Sn₂AlGaSr₃ (space group No. 44) by r2SCAN => density of states at the Fermi level 0.28 per eV per atom
In₂ZnGeO₆ (space group No. 146) by r2SCAN => mh* (harmonic average over directions) 1.919 m0
L10 ZnPd (space group No. 123) by r2SCAN => ΔEf -0.6 eV atom⁻¹
KSeBr₃ (space group No. 11) by r2SCAN with spin–orbit coupling => valence-band spin-splitting energy 0.00 meV, valence-band spin-splitting coefficient α 0.00 eV Å, conduction-band spin-orbit splitting ΔSO 0.10 eV, spin splitting of the conduction band 0.00 meV, spin-splitting parameter α of the conduction band 0.00 eV Å
RuNiFeNb (space group No. 47) by r2SCAN => average interband dielectric loss factor ε″ over the 800–2500 nm band 36
TiZr₃Ba₄O₁₂ (space group No. 123), (001) face, BaO-terminated, with TiO₂ beneath, from the bulk band edges by r2SCAN => surface EA 1.2 eV
double perovskite PtMgLa₂O₆, substitutional F impurity at the O site (F_O), site 4e at 0.34 0.21 0.04, in the growth that favours it most by r2SCAN with HSE06 band edges => defect formation enthalpy with the Fermi energy at midgap 1.66 eV
InPt₆Ni₅ (space group No. 10) by r2SCAN => ΔEf -0.2 eV atom⁻¹
RhSbAs (space group No. 14), electrons in the conduction band by r2SCAN with spin–orbit coupling (remark: The undoped crystal's own electrons and holes change the coefficient by 10 μV/K or more up to 10¹⁹ per cm³ at 600 K and up to 10²⁰ at 900 K, and the second set's often at heavier doping and lower temperature too. Those values, of which some even have their sign reversed, hang on the gap, and on giving electrons and holes the same relaxation time. r2SCAN usually makes a gap too narrow. HSE06 gives these bands a gap of 0.59 eV) => Seebeck coefficient at 900 K and a carrier concentration of 1e+18 cm⁻³ 31 μV K⁻¹, Seebeck coefficient at 900 K and a carrier concentration of 1e+19 cm⁻³ -53 μV K⁻¹, Seebeck coefficient at 900 K and a carrier concentration of 1e+20 cm⁻³ -277 μV K⁻¹, Seebeck coefficient at 900 K and a carrier concentration of 1e+21 cm⁻³ -153 μV K⁻¹
Sn₄Au₂Ag (space group No. 166) by r2SCAN (remark: doubtful) => electronic DOS in a window of about ±0.2 eV centered on the Fermi energy 0.396 states/eV per atom
Zn₂Au₄MgSr (space group No. 166) by r2SCAN => spectral width of the hyperbolic regime 0.00 eV, average interband dielectric loss factor ε″ over the 800–2500 nm band 38
RbIF (space group No. 139) by DSH => computed lowest direct band-gap energy E_dir 4.447 eV
Ba12Au5O2 (space group C2/m) by r2SCAN => EFG tensor eigenvalue Vzz for O -0.94 ×10²¹ V/m², ηQ(O) 0.45, absolute value of the nuclear quadrupole coupling constant of oxygen 0.581 MHz, highest nuclear quadrupole resonance frequency of oxygen 0.168 MHz
Bi2MgSnO6 (space group R3) by G0W0 with spin-orbit coupling => computed Eg 4.1 eV
AlPd₉Ta₂ (space group No. 123) by r2SCAN => elastic modulus c11 289 GPa, elastic modulus c12 173 GPa, elastic modulus c13 166 GPa, elastic modulus c33 283 GPa, elastic modulus c44 102 GPa, elastic modulus c66 108 GPa
AgSrLiSiS₄ (space group No. 82), (101) face by r2SCAN+rVV10 => surface energy 0.7 J/m^2
PtSe₂O₆ (space group No. 205) by r2SCAN => ΔEf -0.7 eV atom⁻¹
ZnMg₅S₂Te₄ (space group No. 156), +2.4% biaxial strain in the (0001) plane, other dimensions held by HSE06 => lowest zone-centre optic mode frequency (negative when imaginary) 26.35 cm^-1
Sr₅TeSe₄ (space group No. 87), (001) face, Sr₅TeSe₄-terminated, with Sr₅TeSe₄ beneath by r2SCAN+rVV10 => Δz of surface Te (positive away from the slab center) 0.25 Å, Δz of surface Se (positive away from the slab center) -0.03 Å
W₃NbS₇Se (space group No. 156), -1.5% biaxial strain in the (0001) plane by r2SCAN+D3(BJ) => electronic DOS in a window of about ±0.4 eV centered on the Fermi energy 0.208 states/eV per atom
EuLa2O4I (space group P4/mmm) by HSE06 => lowest zone-centre optic mode frequency (negative when imaginary) 37.16 cm^-1
hafnon (HfSiO₄), substitutional Al impurity at the Si site (Al_Si) by HSE06 (remark: shallow levels aren't counted) => most positive stable charge state 1 e, lowest stable charge state -1 e
BaAl4S7 (space group Pmn21), at 300 K by r2SCAN => 50% thermal conductivity accumulation frequency at 100 nm grain size 136 cm^-1, 90% thermal conductivity accumulation frequency at 100 nm grain size 413 cm^-1
CaMg2Bi2 (space group P-3m1), at 2 GPa by r2SCAN (remark: without LO-TO splitting) => ω_max(Γ) 251 cm^-1
Mn₂S₃O₁₂ (space group No. 15) by r2SCAN+U shifted to the HSE06 gap => E_onset (direct absorption, α = 1/μm) 2.99 eV, computed onset–gap separation (E_onset − E_gap) 0.15 eV, E_onset (direct absorption, α = 10/μm) 3.19 eV, coefficient of direct absorption for 589 nm light 0.00 per μm, ideal solar cell efficiency for a 0.5 μm thick absorber with direct absorption only 4.7 %
MoCu₃N₄ (space group No. 31) by PET-OMat-S (machine-learned potential) => bulk modulus B0 144 GPa
FeLuSr₂O₆ (space group No. 225) by MACE-MPA-0 (machine-learned potential) (remark: not the ground state) => polycrystalline shear modulus in the Voigt-Reuss-Hill approximation 62.71 GPa, E_VRH 160.4 GPa, elastic tensor component C11 215.7 GPa, elastic tensor component C12 73.67 GPa, elastic tensor component C44 57.70 GPa, ν_VRH 0.279
Zr2CrSi2 (space group P4/mbm) by r2SCAN => net magnetic moment μ 0.0 μ_B/atom
ZrInAuTe₃ (space group No. 11) by r2SCAN+rVV10 => elastic modulus c44 23.5 GPa, elastic modulus c55 16.5 GPa, elastic modulus c66 22.8 GPa, elastic modulus c15 -2.4 GPa, elastic modulus c25 0.6 GPa, elastic modulus c35 15.1 GPa
2H-Ag, (0001) face, Ag-terminated, with Ag beneath by r2SCAN => surface energy 0.9 J/m^2 [experiment: Ag (Fm-3m): mean surface energy = 1.14 J/m²]
ScSeF (space group No. 129) by WC => mh* (harmonic average over directions) 0.442 m0
CdC₁₀N₂H₈I₂ (space group No. 65), (061) face, terminated by 2 H (out of CdC₂N₂H₄), with 2 H, a half-occupied layer of C₈I₂, CdC₂N₂H₂ (out of CdC₂N₂H₄) and 2 H beneath by r2SCAN+rVV10 => depth of empty surface states below the conduction band minimum 0.12 eV, directionally averaged tensile surface stress -0.1 N/m